First-principles data

| Formula | Symmetry | Case | Theory | Longest distance from Ni to its first shell of neighbours [Å] | Change in volume [%] |
|---|---|---|---|---|---|
| monoclinic Ni3Sn4 | C2/m, no. 12 | at 10 GPa | DFT (r2SCAN) | 2.676 | -7.152 |